First-principles data

AgCu6Ge (Amm2, #38) / r2SCAN meta-GGA / volume of the conventional unit cell 202.6 Å³ / number of atoms in the cell 16